DFT results

Within r2SCAN meta-GGA, Ag₆AuZnSc₄ [I4mm, No. 107] is found to have a cell volume (24 atoms) of 439.1 Å³.
GaNaAs [C2/m, No. 12] was studied in r2SCAN meta-GGA, where its cell volume equals 262.0 Å³, its number of formula units Z equals 4 and its volume per atom equals 21.83 Å³.
Within DFT (PBE), AlTaTiC [P6₃mc, No. 186] is found to have a cell volume (8 atoms) of 113.3 Å³ and a volume per atom of 14.17 Å³.
Within r2SCAN+rVV10, Si₃C [P6₃mc, No. 186] is found to have a cell volume (Z = 2) of 117.3 Å³ and a volume per atom of 14.67 Å³.
NpOSe [P4/nmm, No. 129] was studied in DFT (PBEsol), where its cell volume equals 99.90 Å³ and its number of atoms in the cell equals 6.
Within r2SCAN meta-GGA, In₂O [Pn3̄m, No. 224] is found to have a cell volume of 127.5 Å³, a number of atoms in the cell of 6 and a volume per atom of 21.25 Å³.
CaScCu2Ge2 [P-3m1] was studied in MACE-MPA-0 (machine-learned potential), where its cell volume (Z = 1) equals 111.6 Å³.
Within r2SCAN meta-GGA, AuCa₃Si₄ [P6̄, No. 174] is found to have a cell volume of 181.1 Å³ and a number of atoms in the cell of 8.
PtMg [Pm3̄m, No. 221] was studied in EAM (force field), where its cell volume equals 35.39 Å³ and its number of atoms in the cell equals 2.
Within r2SCAN meta-GGA, MoBaO₄ [I4₁/amd, No. 141] is found to have a cell volume of 459.1 Å³ and a number of atoms in the cell of 24.
Within r2SCAN+U+rVV10, RhFe₂I₈ [Cm, No. 8] is found to have a cell volume (Z = 2) of 799.3 Å³.
GaCu₂Na₃O₆ [C2/m, No. 12] was studied in r2SCAN meta-GGA, where its cell volume (Z = 2) equals 259.2 Å³ and its volume per atom equals 10.80 Å³.